Formula & Space group & Functional & Result \\
\hline
V$_{2}$OSe$_{2}$ & I4/mmm, no. 139 & r2SCAN & volume of the conventional unit cell (10 atoms) 192.1 Å³; volume per atom 19.21 Å³ \\
Li$_{2}$PdO$_{2}$ & Immm, no. 71 & r2SCAN & volume of the conventional unit cell 103.0 Å³; number of atoms in the cell 10; volume per atom 10.30 Å³ \\
Nb2TiSiC4 & P3m1 & MACE-MPA-0 (machine-learned potential) & volume of the conventional unit cell 103.7 Å³; number of atoms in the cell 8 \\
ZnSe & - & PET-OMat-S (machine-learned potential) & volume of the conventional unit cell (Z = 4) 189.1 Å³ \\
ZnInAlS$_{4}$ & I$\bar{4}$, no. 82 & r²SCAN+rVV10 & volume of the conventional unit cell 311.9 Å³; number of formula units Z 2 \\
Pt$_{2}$Cu$_{3}$ & I4/mmm, no. 139 & HSE06 & volume of the conventional unit cell (10 atoms) 132.5 Å³ \\
MnFePtNi & Pmmm, no. 47 & PBE & volume of the conventional unit cell 52.40 Å³; number of atoms in the cell 4; volume per atom 13.10 Å³ \\
Ge(TeO$_{3}$)$_{2}$ & P2$_{1}$/c, no. 14 & r²SCAN+rVV10 & volume of the conventional unit cell (Z = 2) 266.8 Å³ \\
LaSi & Cmcm & SevenNet-l3i5 (machine-learned potential) & volume of the conventional unit cell (16 atoms) 410.9 Å³ \\
Ti$_{4}$GaAlC$_{2}$ & P$\bar{6}$m2, no. 187 & SevenNet-0 (machine-learned potential) & volume of the conventional unit cell 111.0 Å³; number of formula units Z 1; volume per atom 13.87 Å³ \\
TiVTe$_{4}$ & P2/m, no. 10 & rVV10 & volume of the conventional unit cell (6 atoms) 163.4 Å³; volume per atom 27.24 Å³ \\
MgScCu$_{2}$ & P6$_{3}$/mmc, no. 194 & PBEsol & volume of the conventional unit cell 129.9 Å³; number of atoms in the cell 8; volume per atom 16.24 Å³ \\